Calculated properties

compound & space group & lab value & functional & result \\
\hline
orthorhombic Fe$_{2}$MoV$_{3}$ & Cmmm, no. 65 & - & r2SCAN meta-GGA & formation energy relative to the convex hull 46 meV atom⁻¹; E$_{coh}$ per atom 4.90 eV per atom; N(E$_{F}$) 0.70 per eV per atom; bare electronic specific heat coefficient γ 9.84 mJ/(mol K²); theoretical density 7.53 g/cm^3 \\
monoclinic AgCa$_{4}$Rh & C2/c, no. 15 & - & r2SCAN meta-GGA & formation energy relative to the convex hull 0.0 meV atom⁻¹; E$_{coh}$ per atom 3.08 eV per atom; N(E$_{F}$) 0.55 per eV per atom; bare electronic specific heat coefficient γ 7.74 mJ/(mol K²); theoretical density 3.52 g/cm^3 \\
orthorhombic MoTa & Cmmm, no. 65 & - & r2SCAN meta-GGA & formation energy relative to the convex hull 94 meV atom⁻¹; E$_{coh}$ per atom 6.90 eV per atom; N(E$_{F}$) 0.70 per eV per atom; bare electronic specific heat coefficient γ 3.32 mJ/(mol K²); theoretical density 13.77 g/cm^3; spin-orbit-corrected formation energy per atom -0.109 eV per atom \\
beta-V2N & P-31m & density = 5.99 g/cm³ & r2SCAN meta-GGA & formation energy relative to the convex hull 0.0 meV atom⁻¹; E$_{coh}$ per atom 5.80 eV per atom; N(E$_{F}$) 0.51 per eV per atom; bare electronic specific heat coefficient γ 3.63 mJ/(mol K²); theoretical density 6.21 g/cm^3 \\